compound, space group, theory, remark, result
CuF6Rb2Tl, #225, PBEsol+U+SOC, -, magnetic moment 0.45 μB/formula unit
LiO4Os, #65, r2SCAN, -, total magnetic moment 0.00 μB/formula unit
BaReF6, R-3, r2SCAN, other calculations of this phase find no net moment, net magnetic moment per f.u. 3.00 μ_B
Nd2NiO4, #139, r2SCAN, not the ground state, total magnetic moment per formula unit 8.00 μB